First-principles data

We ran r2SCAN meta-GGA on Ti₃TaGe₂ (No. 107) (remark: without LO-TO splitting) and found that its highest zone-center phonon frequency is 371 cm⁻¹.
When RaLiPo₂ (No. 129) is calculated with HSE06 hybrid DFT, the calculated band gap is 0.00 eV.
When the (101) surface of Ag7AuP8N16 (P-4) is calculated with r2SCAN meta-GGA (remark: may be polar), the surface energy is 1.49 J/m².
We ran r2SCAN meta-GGA on HfMg₄N₄ (No. 12) and found that its density is 5.02 g/cm³, its energy above competing phases is 88 meV/atom and its cohesive energy is 4.77 eV/atom.
We ran r2SCAN meta-GGA on a neutral Nb vacancy in SrNb4O11 (P6322) (site 6g at 0.64 0 0, Nb-rich) and found that its unrelaxed formation energy is 19.58 eV and its change of net moment is 1 μB.
When AcP₅ (No. 11) is calculated with r2SCAN meta-GGA, the mean electron effective mass is 0.49 electron masses.
We ran r2SCAN+rVV10 shifted to the HSE06 gap on C28H18N4O8Zn2 (P-1) and found that its refractive index at long wavelengths is 1.79, its electronic permittivity is 3.20, its refractive index at 589 nm is 1.84, its birefringence at long wavelengths is 0.289, its birefringence at 589 nm is 0.320 and its Abbe number is 21.
We ran r2SCAN+rVV10 on PaSrBr₆ (No. 15) and found that its volume is 38.2 Å³ per atom.